V4Cr2O9F3 (space group Amm2, #38) by PBE+U (remark: another spin order may be lower) -> total spin moment 11.00 μB per formula unit